First-principles data

1. Mg5VO6 (C2/m), start: HSE06: G0W0@HSE06 G0W0 quasiparticle band gap with an HSE06 starting point 4.42 eV, smallest same-spin direct gap from G0W0 on top of HSE06 4.55 eV, CBM spin splitting ΔE_CBM (G₀W₀/HSE06) 0.00 eV, exchange splitting of the valence band maximum from G0W0 on top of HSE06 0.00 eV